Simulation summary

At the DFT-PBE level, bcc elemental tantalum shows a θD from the mean sound velocity of 256.7 K. When it is measured, the Debye temperature is 240 K (low-temperature value).

At the DFT (LDA) level, AgCd [Pm-3m, no. 221] shows an electronic density of states near the Fermi level (within about 0.2 eV) of 0.242 states/eV per atom, an average Fermi velocity of 14.78 10⁵ m/s, an arithmetic mean of the Voigt and Reuss shear moduli of 22.04 GPa, a modulus of elasticity (Hill average) of 62.14 GPa, an elastic stiffness c11 of 118.1 GPa and an elastic stiffness c12 of 113.5 GPa.

At the DFT-r2SCAN level, Zr3Co4Sn [R-3m, no. 166] shows a net spin moment of 0.50 Bohr magnetons per atom.

At the DFT-r2SCAN level, TaTiGe2Si2 [F222, no. 22] shows an electronic density of states near the Fermi level (within about 0.2 eV) of 0.268 states/eV per atom, an arithmetic mean of the Voigt and Reuss shear moduli of 116.6 GPa, a modulus of elasticity (Hill average) of 279.5 GPa, a polarization-averaged intraband plasma energy of 4.305 eV, a direction-averaged ρλ of 20.34 10⁻¹⁶ Ω m² and a Voigt-Reuss-Hill Poisson ratio ν_VRH of 0.199.